Computed values

When TiMg4N4 in Cmcm (temperature: 900, bands: hse06, carriers: holes, doping: 19) is calculated with AMSET without the carriers' screening of phonons (r²SCAN's bands fitted to HSE06's, with spin-orbit coupling), the p-type Seebeck coefficient S (10¹⁹ cm⁻³, 900 K, AMSET) is 618 μV/K, the AMSET-calculated p-type power factor maximized over carrier concentration at 900 K is 6.9 μW/(cm K²), the maximum p-type power factor along the best axis at 900 K from AMSET is 11.4 μW/(cm K²), the p-type power factor anisotropy at 900 K (AMSET, best-axis peak over worst-axis value at the same doping) is 2.6 and the p-type zT_max at 900 K for an assumed κ_lat is 0.54.